Simulation summary

Task: estimate the PET-OMat-S (machine-learned potential) result for tetragonal GeO2.
Answer: conventional cell volume (Z = 2) 58.55 Å³ and volume per atom 9.759 Å³

Task: estimate the MACE-MPA-0 (machine-learned potential) result for Ni1 Pd1 Pt2 Sc4 [No. 166].
Answer: conventional cell volume (hexagonal axes) 419.0 Å³ and number of atoms in the cell 24

Q: What does r²SCAN+U give for Co9 Cu2 O11 [No. 12]?
A: The conventional cell volume (44 atoms) is 429.4 Å³.

Q: What does MACE-MPA-0 (machine-learned potential) give for Br1 Cl5 Li2 Sn2 [No. 1]?
A: The conventional cell volume is 273.7 Å³, the number of formula units Z is 1 and the volume per atom is 27.37 Å³.

Task: estimate the PET-OMat-S (machine-learned potential) result for Fe2 Pd1 Pt1 [No. 47].
Answer: conventional cell volume (4 atoms) 52.40 Å³

Task: estimate the PET-OMat-S (machine-learned potential) result for La2Cu4P3 [I-4m2].
Answer: conventional cell volume (Z = 2) 321.0 Å³ and volume per atom 17.83 Å³

Q: What does CHGNet 0.3.0 (machine-learned potential) give for BaSrTi2O6 [Pmm2]?
A: The conventional cell volume (10 atoms) is 129.3 Å³ and the volume per atom is 12.93 Å³.

Task: estimate the LDA result for B1 In1 N2 [No. 115].
Answer: conventional cell volume (4 atoms) 39.10 Å³